Q: What does DFT (r2SCAN) give for Ca3Mg4Au4 (space group Immm)?
A: The elastic tensor component C44 is 17.0 GPa, the elastic tensor component C55 is 20.2 GPa and the elastic tensor component C66 is 37.3 GPa.

Q: What does HSE06+SOC give for holes in AlAsO3 (space group R-3)?
A: The Seebeck coefficient at 600 K and a carrier concentration of 1e+18 cm⁻³ is 591 μV/K, the Seebeck coefficient at 600 K and a carrier concentration of 1e+19 cm⁻³ is 393 μV/K, the Seebeck coefficient at 600 K and a carrier concentration of 1e+20 cm⁻³ is 206 μV/K and the Seebeck coefficient at 600 K and a carrier concentration of 1e+21 cm⁻³ is 72 μV/K.

Task: estimate the r2SCAN and r2SCAN+rVV10 result for Mg2Sn2AsP3 (space group C2) (remark: signs depend on the cell's orientation).
Answer: 32 component of the linear electro-optic tensor r -2.31 pm/V, 43 component of the linear electro-optic tensor r -2.28 pm/V, 12 component of the linear electro-optic tensor r 2.20 pm/V, 61 component of the linear electro-optic tensor r 2.20 pm/V, 41 component of the linear electro-optic tensor r -2.10 pm/V and 52 component of the linear electro-optic tensor r -1.95 pm/V

Task: estimate the r2SCAN+U result for monoclinic LaVO3.
Answer: thermal expansion coefficient along the a axis at 300 K 10.7 ×10⁻⁶ K⁻¹, coefficient of linear thermal expansion (CLTE) parallel to b at 300 K 38.0 ×10⁻⁶ K⁻¹ and linear thermal expansion coefficient along the c axis at 300 K -16.7 ×10⁻⁶ K⁻¹

Task: estimate the DFT (r2SCAN) result for Dy2CoGa8 (space group P4/mmm).
Answer: closest Co–Ga contact distance 2.45 Å, nearest-neighbour Ga–Ga distance 2.54 Å and closest Dy–Ga contact distance 2.96 Å

Q: What does TM give for Au2AgPd2Zn2 (space group C2/m)?
A: The E_f is -0.3 eV atom⁻¹.

Task: estimate the r2SCAN+U+rVV10 result for FeC4O4Br2 (space group C2).
Answer: electron occupation of the 3d subshell per iron atom 6.8, band center ε_3d − E_VBM of occupied Fe states -2.69 eV, electron occupation of the 2p subshell per carbon atom 2.1, band center ε_2p − E_VBM of occupied C states -6.23 eV, electron occupation of the 2p subshell per oxygen atom 4.3 and band center ε_2p − E_VBM of occupied O states -6.54 eV

Q: What does r2SCAN+rVV10 with HSE06 band edges give for a Ca-on-Sr antisite defect in ordered Sr0.5Ca0.5Te0.5Se0.5 (space group R3m) (in the growth limit that most favours this defect)?
A: The midgap formation energy is -0.02 eV.

Task: estimate the DFT (r2SCAN) result for Sc2MgAg2 (space group P4/mbm).
Answer: density of states at the Fermi level 1.02 per eV per atom

Q: What does hybrid DFT (HSE06) give for Ca3ErTi4O12 (space group Pm) (remark: 4f moments left out)?
A: The maximum absolute local magnetic moment on Ti (atomic-sphere integration) is 0.19 μB.

Q: What does DFT (r2SCAN) give for Y2IrCu2 (space group C2/c)?
A: The electron occupation of the 4d subshell per yttrium atom is 2.1, the yttrium 4d band centre (filled states only, Fermi level at zero) is -2.38 eV, the electron occupation of the 5d subshell per iridium atom is 8.2, the iridium 5d band centre (filled states only, Fermi level at zero) is -2.66 eV, the electron occupation of the 3d subshell per copper atom is 9.7 and the copper 3d band centre (filled states only, Fermi level at zero) is -3.22 eV.

Q: What does DFT (r2SCAN) give for K4HF3 (space group Pm-3m)?
A: The r2SCAN band gap without spin-orbit coupling is 4.69 eV.

Q: What does DFT (r2SCAN) give for A-type Y2O3 (space group P-3m1) (at T = 600 K)?
A: The a-axis lattice thermal conductivity is 3.0 W/(m·K), the lattice thermal conductivity κ_l in the b direction is 3.0 W/(m·K) and the lattice thermal conductivity along [001] is 2.9 W/(m·K).

Task: estimate the DFT (r2SCAN) result for Zr4CuC2N (space group R-3m).
Answer: electron occupation of the 4d subshell per zirconium atom 2.8, zirconium 4d band centre (filled states only, Fermi level at zero) -3.01 eV, electron occupation of the 3d subshell per copper atom 9.7, copper 3d band centre (filled states only, Fermi level at zero) -3.04 eV, electron occupation of the 2p subshell per carbon atom 3.3 and carbon 2p band centre (filled states only, Fermi level at zero) -3.12 eV

Task: estimate the DFT (r2SCAN) result for CuZnVO4(OH) (space group P2_12_12_1) (remark: the magnetic order is undecided).
Answer: max. atomic moment 0.68 μB, saturation magnetization 0.12 T and energy gain of the FM state over the most stable alternative spin configuration 0.1 meV per magnetic atom

Q: What does DFT (r2SCAN) give for ordered CaPd2As1.5P0.5 (space group P-4m2)?
A: The abs. cross section per particle volume (small sphere in water, 400–700 nm) is 31 μm²/μm³ and the abs. cross section per particle volume (small sphere in water, 700–1350 nm) is 4.8 μm²/μm³.